- Al2BrCl5CsRb [No. 44]: PET-OMat-S+D3(BJ) (machine-learned potential) volume of the unit cell 576.9 Å³, number of atoms in the cell 20, volume per atom 28.85 Å³
- Cu [Fm-3m]: PET-OMat-S (machine-learned potential) volume of the unit cell 47.13 Å³, number of atoms in the cell 4